DFT results

When hexagonal Pd₃Zn [P6₃/mmc] is calculated with PBE, the volume of the unit cell (8 atoms) is 119.9 Å³ and the volume per atom is 14.99 Å³. When tetragonal carbon tetrabromide [I4̄2m] is calculated with LDA, the conventional cell volume is 255.5 Å³ and the number of atoms in the cell is 10.